Computed values

| Formula | Space group | Method | Total magnetic moment [μB per formula unit] |
|---|---|---|---|
| PaZrC2 | R-3m | r2SCAN | 0.00 |